{"formula": "spinel Lu2MgS4", "xc": "r2SCAN", "unit cell volume [Å³]": 1313, "number of formula units Z": 8}
{"formula": "CdCl6CsY", "sg": "P312", "xc": "r2SCAN", "unit cell volume [Å³]": 317.7, "number of atoms in the cell": 9, "volume per atom [Å³]": 35.30}
{"formula": "B3Co2", "sg": "P6_3/mmc", "xc": "r²SCAN+rVV10", "unit cell volume [Å³]": 78.98, "number of atoms in the cell": 10, "volume per atom [Å³]": 7.898}
{"formula": "Cu2SnGeP4", "sg": "I-4", "xc": "PET-OMAD-S (machine-learned potential)", "unit cell volume [Å³]": 311.8, "number of atoms in the cell": 16}
{"formula": "SiC", "sg": "P-6m2", "xc": "HSE06", "unit cell volume (24 atoms) [Å³]": 249.1, "volume per atom [Å³]": 10.38}
{"formula": "spinel zinc thiochromite", "sg": "Fd-3m", "xc": "revTPSS", "unit cell volume (56 atoms) [Å³]": 991.2}
{"formula": "GeO8Sn7", "sg": "Cm", "xc": "LDA", "remark": "doubtful: it relaxed to a cell whose proportions differ from the given one's by over 8%", "unit cell volume [Å³]": 515.9, "number of formula units Z": 2, "volume per atom [Å³]": 16.12}
{"formula": "Al3AsIn3P3Sb2", "sg": "Pmm2", "xc": "r2SCAN", "unit cell volume [Å³]": 312.9, "number of formula units Z": 1, "volume per atom [Å³]": 26.08}
{"formula": "Cu3VO5", "sg": "P2/c", "xc": "r²SCAN+U", "unit cell volume [Å³]": 442.4, "number of formula units Z": 4}
{"formula": "O6Sr2TaV", "sg": "I4/m", "xc": "r²SCAN+U", "unit cell volume (20 atoms) [Å³]": 249.0}
{"formula": "BrFeN3O3", "sg": "P6_3mc", "xc": "r²SCAN+D3(BJ)", "unit cell volume (16 atoms) [Å³]": 278.7}
{"formula": "K2UO4", "sg": "I4/mmm", "xc": "PBE", "unit cell volume (Z = 2) [Å³]": 255.8, "volume per atom [Å³]": 18.27}
{"formula": "CuHfF2", "sg": "P-4", "xc": "r2SCAN", "unit cell volume (Z = 20) [Å³]": 1030, "volume per atom [Å³]": 12.88}
{"formula": "GaLi", "sg": "Fd-3m", "xc": "PBEsol", "unit cell volume [Å³]": 232.7, "number of atoms in the cell": 16, "volume per atom [Å³]": 14.55}
{"formula": "Al4As3GaP2", "sg": "R3m", "xc": "GFN1-xTB (tight binding)", "unit cell volume (hexagonal axes) [Å³]": 655.6, "number of formula units Z": 3}
{"formula": "HfZrMoNi", "sg": "P4mm", "xc": "MS-B86bl", "unit cell volume [Å³]": 68.50, "number of formula units Z": 1, "volume per atom [Å³]": 17.12}